With DFT (r2SCAN), we obtain for RhCoP (space group P4/nmm) a real part of the dielectric constant at a wavelength of 633 nm of 12 and an imaginary permittivity ε″ at 633 nm of 18. With r2SCAN+rVV10, we obtain for Cu2Bi2SrO4Te2 (space group I4/mmm) a real part of the dielectric constant at a wavelength of 633 nm of 2.8 and an imaginary permittivity ε″ at 633 nm of 1.5. Calculations on PtY4PSe2 (space group P2/m) with DFT (r2SCAN) yield a real part of the dielectric constant at a wavelength of 633 nm of 4.2 and an imaginary permittivity ε″ at 633 nm of 3.2. Calculations on Sc2Mg3Ni2 (space group Cmmm) with DFT (r2SCAN) yield a real part of the dielectric constant at a wavelength of 633 nm of -7.6 and an imaginary permittivity ε″ at 633 nm of 21. Calculations on Ni4MgNdH7 (space group F-43m) with DFT (r2SCAN) yield an imaginary permittivity ε″ at 633 nm of 12. Calculations on Sb (antimony) (space group Pm-3m) with r2SCAN+rVV10 yield a real part of the dielectric constant at a wavelength of 633 nm of -41 and an imaginary permittivity ε″ at 633 nm of 9.5. With DFT (r2SCAN), we obtain for Hf4NiP (space group P4/mcc) a real part of the dielectric constant at a wavelength of 633 nm of -0.22 and an imaginary permittivity ε″ at 633 nm of 20. With DFT (r2SCAN), we obtain for GaInZnPd (space group Cm) a real part of the dielectric constant at a wavelength of 633 nm of -13 and an imaginary permittivity ε″ at 633 nm of 27. With DFT (r2SCAN), we obtain for Al2SrBa2Ge2 (space group Immm) a real part of the dielectric constant at a wavelength of 633 nm of 8.7 and an imaginary permittivity ε″ at 633 nm of 16. Calculations on MnRu3Ga2 (space group Cmmm) with DFT (r2SCAN) yield a real part of the dielectric constant at a wavelength of 633 nm of 1.4 and an imaginary permittivity ε″ at 633 nm of 16. Calculations on Ru3HfSc2 (space group P-3m1) with DFT (r2SCAN) yield a real part of the dielectric constant at a wavelength of 633 nm of 9.2 and an imaginary permittivity ε″ at 633 nm of 13. With DFT (r2SCAN), we obtain for Ga2Ag5Ca (space group Immm) a real part of the dielectric constant at a wavelength of 633 nm of -17 and an imaginary permittivity ε″ at 633 nm of 12. Calculations on PbCdYb (space group P-62m) with DFT (r2SCAN) yield a real part of the dielectric constant at a wavelength of 633 nm of 3.6 and an imaginary permittivity ε″ at 633 nm of 32. With r2SCAN+rVV10, we obtain for ScPTe (space group Pmm2) a real part of the dielectric constant at a wavelength of 633 nm of 10 and an imaginary permittivity ε″ at 633 nm of 12. With DFT (r2SCAN), we obtain for Pt2CuGe (space group P4/mmm) a real part of the dielectric constant at a wavelength of 633 nm of 4.6 and an imaginary permittivity ε″ at 633 nm of 19. With DFT (r2SCAN), we obtain for Sc2NiPt (space group Fm-3m) a real part of the dielectric constant at a wavelength of 633 nm of -2.8 and an imaginary permittivity ε″ at 633 nm of 7.2.